First-principles data

Q: What does r2SCAN give for VMoC [#129]?
A: The total spin moment is 0.00 μB/formula unit.